DFT-r2SCAN run on Bi2OClF3 (space group C2/m, monoclinic) finished: total spin moment per formula unit = 0.00 μB
DFT (LDA) run on HMnO2 (space group Pmn21, orthorhombic) (remark: not the ground state) finished: total magnetic moment per formula unit = 3.93 μB
PBE+U run on Mn2BiScO6 (space group R3, rhombohedral) finished: magnetic moment = 8.0 μB per formula unit
DFT-r2SCAN run on indium digermanate (space group Fd-3m, cubic) finished: net moment per formula unit = 0.00 μB
DFT-r2SCAN run on Pd6Fe2V (space group Fmmm, orthorhombic) (remark: doubtful) finished: magnetic moment = 5.68 μB per formula unit
DFT-r2SCAN run on hP16-tungsten triboride finished: magnetic moment = 0.00 μB per formula unit
MS1 run on Pb2IrU (space group Immm, orthorhombic) (remark: another spin order may be lower) finished: magnetic moment per formula unit = 1.96 μB
r²SCANh run on SrLaBiTe (space group P4/mmm) finished: total spin moment per formula unit = 0.00 μB
DFT-r2SCAN run on half-Heusler IrZrAs finished: magnetic moment per formula unit = 0.00 μB
DFT-r2SCAN run on SnCdCa (space group P-62m, hexagonal) finished: total spin moment = 0.00 μB per formula unit
HSE06+D3 run on In2SbAs (space group I-42d, tetragonal) finished: net moment = 0.00 μB/formula unit
DFT-PBEsol run on Nb2VO6 (space group C2/m) (remark: another spin order may be lower) finished: total magnetization per formula unit = 3.00 Bohr magnetons
r²SCANh run on Ga7Bi24LuO48 (space group Cm, monoclinic) finished: total magnetic moment per formula unit = 0.00 μB
HSE03 run on ZnCuO2 (space group P-6m2, hexagonal) (remark: doubtful) finished: net magnetic moment = 0.26 μB per formula unit
DFT-r2SCAN run on Co5Nb (space group Cmmm, orthorhombic) finished: total spin moment per formula unit = 6.49 μB
DFT-r2SCAN run on Fe3Ga4Ge3 (space group Im-3m) finished: total magnetic moment per formula unit = 0.00 μB
DFT-r2SCAN run on IrHo3Ge3 (space group C2/m, monoclinic) (remark: 4f moments left out) finished: total spin moment = 0.00 μB/formula unit
DFT-PBEsol run on GdCoSi (space group P4/nmm) (remark: other calculations of this phase find no net moment) finished: net magnetic moment = 7.23 μB per formula unit
r²SCAN+rVV10 run on In2FeTe4 (space group P-3m1, trigonal) finished: net moment per formula unit = 0.00 μB
DFT-r2SCAN run on PtNi4Co3 (space group Pmmm, orthorhombic) finished: net moment per formula unit = 9.33 μB
DFT-r2SCAN run on tribasic barium phosphate (space group R-3m, rhombohedral) finished: total spin moment = 0.00 μB per formula unit
DFT-r2SCAN run on SnFe2P (space group Pmmn, orthorhombic) finished: magnetic moment per formula unit = 0.00 μB
DFT-PBEsol run on PtSnMn2Cu4S8 (space group Amm2, orthorhombic) (remark: another spin order may be lower) finished: magnetic moment per formula unit = 6.40 μB
DFT-r2SCAN run on Al5O10As (space group Pmn21, orthorhombic) finished: net moment = 0.00 μB/formula unit
DFT-r2SCAN run on Zn3Ni4Cr (space group P4/mmm, tetragonal) finished: total spin moment = 0.00 μB/formula unit
r²SCAN+rVV10 run on SnHg2Cl4 (space group I4/m, tetragonal) finished: net magnetic moment = 0.00 μB per formula unit
DFT-r2SCAN run on lanthanum scandium oxide (space group P42mc, tetragonal) finished: net magnetic moment = 0.00 μB/formula unit
DFT-PBE run on ZnBa2O2Se (space group P4/mmm, tetragonal) finished: net moment per formula unit = 0.00 μB
DFT-r2SCAN run on TmLiS2 (space group P4/mmm, tetragonal) (remark: 4f moments left out) finished: net magnetic moment = 0.00 μB per formula unit
DFT-PBEsol run on VTaSc6O2 (space group Fm-3m, cubic) (remark: another spin order may be lower) finished: total magnetic moment per formula unit = 2.42 μB
DFT-r2SCAN run on Ba2PF (space group Pca21, orthorhombic) finished: net magnetic moment = 0.00 μB per formula unit
r²SCAN+rVV10 run on MgK2GeO4 (space group Pca21, orthorhombic) finished: magnetic moment = 0.00 μB/formula unit